First-principles data

CaPd4O8 (R-3m), +3% biaxial strain in the (0001) plane | r2SCAN | out-of-plane strain ε_⊥ for the (0001) orientation -3.730 %
BaPbSn₂O₆ (Pmm2) | r2SCAN | computed widest gap in the density of states around E_F 1.791 eV | computed gap between the highest occupied and lowest unoccupied levels 1.791 eV
tetragonal pentamolybdenum trisilicide, Si 2p level, reference: silicon, in space group 227 | r2SCAN | Fermi-level-referenced binding energy (BE) 99.19 eV | core-level binding energy shift 0.40 eV | initial-state term of the binding energy shift ΔE_B 0.51 eV | core-level shift due to final-state effects -0.11 eV
YNiB₂ (Amm2), +2.25% [100] uniaxial strain | PBEsol | frequency of the lowest Γ-point optical mode (negative values denote imaginary frequencies) 141.0 cm-1
HoRuSi (Pnma) | r2SCAN | elastic constant C44 70.1 GPa | elastic constant C55 46.6 GPa | elastic constant C66 85.4 GPa
W3Cu2 (I4/mmm) | PBEsol | frequency of the lowest Γ-point optical mode (negative values denote imaginary frequencies) 104.3 cm-1
monoclinic CoGe (001) on a cubic ErSb (100) substrate | r²SCAN+rVV10 | work of separation (WoS) 2.02 J m-2 | minimum interfacial distance 2.39 Å | contact potential difference V_CPD 0.11 eV
Ru2TaIn (Fm-3m) | r2SCAN | formation energy from the elements -0.43 eV/atom
FeMg₆Ge₂ (P6̄2m), -3% (112̄0) biaxial strain | HSE06 | computed bandgap energy 0.00 eV
Cu₃Ge₁₈O₃₂ (Cm) | r2SCAN | mean atomic volume 10.1 Å³ per atom
Bi₂O₂(SO₃) (P1) | r²SCAN+rVV10 | magnetic moment 0.00 μB/atom
C₇H₁₂N₂O₂ (P1̄) | r²SCAN+rVV10 | nearest-neighbour H–N distance 1.03 Å | nearest-neighbour C–H distance 1.09 Å | nearest-neighbour C–O distance 1.24 Å | nearest-neighbour C–N distance 1.33 Å